With DFT (LDA), we obtain for Bi4S4Br2ICl [#42] a formation energy from the elements of -0.68 eV/atom.